r2SCAN+rVV10 with HSE06 band edges gives SiO$_2$(101) (P4$_3$2$_1$2) covered by MgSe(100) (Fm$\bar{3}$m) a valence band step from SiO$_2$ to MgSe of 2.92 eV and a conduction band step from SiO$_2$ to MgSe of -2.13 eV. r2SCAN+rVV10 with HSE06 band edges gives P63/mmc GaSe(0001) on P42/mnm SnO2(100) a valence band step from SnO$_2$ to GaSe of 3.05 eV and a conduction band step from SnO$_2$ to GaSe of 1.99 eV. r2SCAN+rVV10 with HSE06 band edges gives OsAl$_2$(001) (I4/mmm) covered by ZnTe(110) (F$\bar{4}$3m), lattice match 2 a valence band step from OsAl$_2$ to ZnTe of -0.00884 eV and a conduction band step from OsAl$_2$ to ZnTe of 0.991 eV. r2SCAN+rVV10 with HSE06 band edges predicts that P-3m1 SnSe2(0001) on P63/mmc WS2(0001) has a valence band step from WS$_2$ to SnSe$_2$ of -0.82 eV and a conduction band step from WS$_2$ to SnSe$_2$ of -1.06 eV. r2SCAN+rVV10 with HSE06 band edges gives P63mc CdBr2(0001) [4H polytype] on F-43m BN(110) a valence band step from BN to CdBr$_2$ of -0.0452 eV and a conduction band step from BN to CdBr$_2$ of -1.95 eV. r2SCAN+rVV10 with HSE06 band edges gives GaAs(110) (F$\bar{4}$3m) covered by InI(001) (Cmcm) a valence band step from GaAs to InI of -0.482 eV and a conduction band step from GaAs to InI of -0.371 eV.